Ti6MnSb2 in P-62m was studied in r2SCAN+SOC, where its magnetocrystalline anisotropy K equals 0.067 MJ/m³ and its magnetocrystalline anisotropy energy equals 0.067 meV per magnetic atom.
Ti5Pd6Sn in Immm was studied in r2SCAN+SOC, where its magnetocrystalline anisotropy K equals 0.18 MJ/m³, its magnetocrystalline anisotropy energy equals 0.042 meV per magnetic atom, its μ₀H_a equals 1.5 T, its κ (magnetic hardness) equals 1.57, its upper bound on (BH)_max equals 18 kJ/m³ and its spin magnetization μ₀M equals 0.30 T.